2H-MoS2 (P63/mmc), O on S's site next to O on S's site by r2SCAN -> energy of the lowest-lying structure found with net charge 0 and pair distance 4.44 Å, referenced to the closest pair 0.23 eV, energy of the lowest-lying structure found with net charge 0 and pair distance 4.77 Å, referenced to the closest pair 0.21 eV
CuAu-type In0.5Ga0.5As, beryllium dopant on a gallium site paired with a beryllium dopant on a gallium site, alloy in an ordered configuration by r2SCAN (remark: Be_Ga–Be_Ga(-2) can rearrange into a lower defect) -> energy of the lowest-lying structure found with net charge -2 and pair distance 5.87 Å, referenced to the closest pair -0.10 eV, energy of the lowest-lying structure found with net charge -2 and pair distance 5.92 Å, referenced to the closest pair -0.11 eV